DFT results

KCuZnTiS4 (Ama2) was studied in DFT (r2SCAN), where its unit-cell volume (Z = 4) equals 760.6 Å³.
Within DFT (PBE), wurtzite InP (P63mc) is found to have a volume of the unit cell (Z = 2) of 105.4 Å³ and a volume per atom of 26.34 Å³.
Sn2PS (P4/mmm) was studied in DFT (r2SCAN), where its conventional cell volume (Z = 1) equals 91.16 Å³ and its volume per atom equals 22.79 Å³.
Cu3Ta7O19 (P63/m) was studied in hybrid DFT (HSE06), where its cell volume V (58 atoms) equals 678.6 Å³.